Simulation summary

- MgCdZn2Te4 (space group I-42m): a photovoltaic cell's simulation (drift-diffusion, with HSE06's gap and AMSET on r2SCAN's bands) cell efficiency under the lamp 22.8 %, fill factor under the lamp 81 %, short-circuit current per watt under the lamp 281 mA/W, open-circuit voltage under the lamp 1.01 V